Formula  Symmetry  Method  Remark  Result
In6AlSb7  R3m, rhombohedral  DFT-r2SCAN  -  unit cell volume (hexagonal axes) 1443 Å³; number of formula units Z 3; volume per atom 34.35 Å³
V6Mo3Al2Zn  Immm, orthorhombic  DFT-HSE06  -  volume of the conventional unit cell 333.7 Å³; number of atoms in the cell 24
CsAgMn2I8  R-3  r²SCAN+U+rVV10  -  cell volume V (hexagonal axes, 36 atoms) 1388 Å³
Ba2MgV2Si4O14  P1, triclinic  r²SCAN+U  -  conventional cell volume 308.2 Å³; number of atoms in the cell 23
KCu2SbSe4  I-42m, tetragonal  HISS  doubtful: it relaxed to a cell whose proportions differ from the given one's by over 8%  cell volume V (Z = 2) 423.1 Å³; volume per atom 26.45 Å³
Mn2CrTe4  Imma, orthorhombic  r²SCAN+rVV10  -  unit cell volume 715.1 Å³; number of atoms in the cell 28
Y4Ga3Si  Cm  DFT (LDA)  -  unit-cell volume (16 atoms) 350.0 Å³
AgNO3 (lunar caustic)  P2_12_12, orthorhombic  DFT-HSE06  -  unit cell volume (10 atoms) 141.3 Å³
CuScS2  I-42d, tetragonal  vdW-DF  -  unit-cell volume (Z = 4) 360.4 Å³
ordered Ba0.5Sr0.5HgO2  C2/m, monoclinic  HSEsol  -  unit cell volume (16 atoms) 341.1 Å³
TaTiC2  P4/mmm, tetragonal  DFT-r2SCAN  -  volume of the unit cell (Z = 1) 42.62 Å³
Y2O2Te (yttrium oxytelluride)  I4/mmm, tetragonal  r²SCAN+rVV10  -  volume of the unit cell (Z = 2) 190.1 Å³
ordered InSe0.5S0.5  P-3m1, trigonal  PBE+D3(BJ)  -  volume of the unit cell (8 atoms) 223.1 Å³
KLaHfBiO6  F-43m  MACE-MPA-0 (machine-learned potential)  -  cell volume 607.9 Å³; number of atoms in the cell 40
Ca3Ni2Ga4  C2/m, monoclinic  DFT-r2SCAN  -  cell volume V (18 atoms) 365.1 Å³
ZrTiC  R3m  DFT-PBEsol  -  unit cell volume (hexagonal axes) 132.8 Å³; number of atoms in the cell 9
Pb3MgS2Se2  R-3m, rhombohedral  DFT (LDA)  -  cell volume V (hexagonal axes, 24 atoms) 576.1 Å³
SiGe  P63/mmc  SevenNet-l3i5 (machine-learned potential)  -  unit-cell volume (4 atoms) 71.84 Å³
SnWS2Se2  P-6m2, hexagonal  SCAN+rVV10  -  cell volume V (6 atoms) 129.8 Å³
In2Al4N5Sb  P3m1, trigonal  DFT-PBEsol  -  volume of the unit cell (Z = 1) 172.1 Å³
SnSeHBr  R3m  r²SCAN+rVV10  -  cell volume V (hexagonal axes, 12 atoms) 238.8 Å³
ZrPbO4  I-4m2, tetragonal  SevenNet-l3i5 (machine-learned potential)  -  unit cell volume 190.4 Å³; number of atoms in the cell 12; volume per atom 15.86 Å³
Ba3GdRhO6  R-3c  PBE+U  -  cell volume V (hexagonal axes, Z = 6) 1093 Å³; volume per atom 16.56 Å³
AgCdGaTe3  P1  BLYP  -  volume of the unit cell (Z = 1) 216.9 Å³; volume per atom 36.14 Å³